Calculated properties

## CuAg2Al (space group I4/mmm)
HSE06 results
remark: doubtful: it relaxed to a cell whose proportions differ from the given one's by over 8%
volume of the unit cell: 123.7 Å³
number of formula units Z: 2

## GeTeF6 (space group R-3)
LDA results
volume of the unit cell (hexagonal axes, 24 atoms): 459.1 Å³
volume per atom: 19.13 Å³

## SmPrCo17 (space group R3m)
PBE results
volume of the unit cell (hexagonal axes): 736.4 Å³
number of formula units Z: 3

## TaVCN (space group P-3m1)
PET-MAD-S 1.6 (machine-learned potential) results
volume of the unit cell (8 atoms): 80.61 Å³

## LiBiO3 (space group R-3)
PBE results
volume of the unit cell (hexagonal axes): 392.2 Å³
number of formula units Z: 6

## ZnPdO3 (space group R3c)
vdW-DF-cx results
volume of the unit cell (hexagonal axes): 313.2 Å³
number of atoms in the cell: 30

## CaHgBi (space group P-62m)
MACE-MPA-0 (machine-learned potential) results
volume of the unit cell: 277.9 Å³
number of atoms in the cell: 9

## Gd(C2H3O2)2(HCO2)·2H2O (space group P2_1/m)
r2SCAN+rVV10 results
volume of the unit cell (Z = 2): 467.0 Å³

## MgGaAlSeS2Te (space group P1)
HISS results
volume of the unit cell (Z = 1): 177.2 Å³

## Mg3Au2Ag2 (space group R-3m)
MACE-MPA-0 (machine-learned potential) results
volume of the unit cell (hexagonal axes): 383.4 Å³
number of formula units Z: 3

## Co3Ni5Si3Ge (space group Pm)
PBEsol results
volume of the unit cell: 128.4 Å³
number of formula units Z: 1

## Ni2GaBi (space group Pmn21)
PBE results
volume of the unit cell: 130.6 Å³
number of formula units Z: 2

## Ba2HoOsO6 (space group Fm-3m)
r2SCAN results
volume of the unit cell: 582.4 Å³
number of formula units Z: 4

## LiZr2O3 (space group P63/mcm)
r2SCAN results
volume of the unit cell (24 atoms): 261.1 Å³

## BaVO2H (space group P4/mmm)
BLYP results
volume of the unit cell (5 atoms): 66.56 Å³

## CsRbCa2As2 (space group P4mm)
PBEsol results
volume of the unit cell (6 atoms): 210.1 Å³